Calculations on Ra3Sc4O9 (space group R-3m) with r2SCAN with the gap of HSE06, with independent particles yield a highest principal long-wave refractive index of 2.07 and an energy of the single oscillator that stands for its dispersion of 9.2 eV.